DFT results

r²SCAN+rVV10 predicts that triclinic Te3O7 (space group P-1) has a volume of 15.0 Å³/atom.